First-principles data

tetragonal MgCrSi$_4$O$_{10}$ (P4/ncc, #130)
functional: r2SCAN+U
cell volume V (64 atoms): 771.2 Å³
volume per atom: 12.05 Å³

tetragonal VNiGa (I4mm, #107)
functional: PBEsol
conventional cell volume: 73.53 Å³
number of formula units Z: 2
volume per atom: 12.26 Å³

cubic RbCdF$_3$ (Pm-3m, #221)
functional: WC
unit cell volume: 85.71 Å³
number of atoms in the cell: 5

orthorhombic BaF$_2$
functional: rev-vdW-DF2
cell volume V (12 atoms): 218.0 Å³

tetragonal Na$_2$NiO$_2$ (I4/mmm, #139)
functional: r2SCAN+U
unit cell volume (10 atoms): 139.0 Å³
volume per atom: 13.90 Å³

matlockite PbFCl
functional: PET-OMAD-S (machine-learned potential)
unit cell volume (Z = 2): 119.2 Å³

tetragonal Hg$_2$Mg$_5$S$_7$ (I-4m2, #119)
functional: SevenNet-0 (machine-learned potential)
volume of the conventional unit cell (28 atoms): 677.4 Å³
volume per atom: 24.19 Å³

DyInO3 (Pnma)
functional: r2SCAN+rVV10
cell volume V (Z = 4): 255.6 Å³

monoclinic Ca$_3$Ac$_2$Ge$_4$ (P2$_1$/c, #14)
functional: r2SCAN
unit cell volume (Z = 2): 504.4 Å³

CsNa5O3 (P4/nmm)
functional: PBE
unit cell volume: 320.6 Å³
number of formula units Z: 2

monoclinic Ba$_3$Mg$_2$In$_4$ (C2/m, #12)
functional: r2SCAN
unit cell volume (Z = 2): 626.2 Å³

tetragonal Ta$_6$HgAu (P4/mmm, #123)
functional: PET-OMAD-S (machine-learned potential)
unit cell volume (Z = 2): 283.3 Å³

orthorhombic RuB$_4$ (Pnnm, #58)
functional: WC
unit cell volume (Z = 2): 81.97 Å³

orthorhombic K$_2$PtS$_2$ (Immm, #71)
functional: LDA
cell volume V: 225.6 Å³
number of formula units Z: 2

monoclinic Ag(VO)$_2$(PO$_4$)$_2$ (P2$_1$/c, #14)
functional: r2SCAN+U
cell volume V: 721.8 Å³
number of formula units Z: 4

trigonal Co$_2$TiO$_3$(TeO$_3$) (P-3, #147)
functional: r2SCAN+U+rVV10
unit-cell volume: 249.4 Å³
number of formula units Z: 2